First-principles data

r²SCAN predicts that Nb3CrN4 (Imm2) has a conventional cell volume of 163.4 Å³ and a number of atoms in the cell of 16.

PET-OMat-S (machine-learned potential) predicts that anti-NiAs-type RhB has a unit cell volume of 40.97 Å³ and a number of formula units Z of 2.

vdW-DF2 gives Sc2Ru4GaTl (P4/mmm) a cell volume V (8 atoms) of 139.7 Å³.

r²SCAN predicts that ZrTiCl6 (Fm-3m) (remark: not the ground state) has a cell volume of 968.2 Å³ and a number of formula units Z of 4.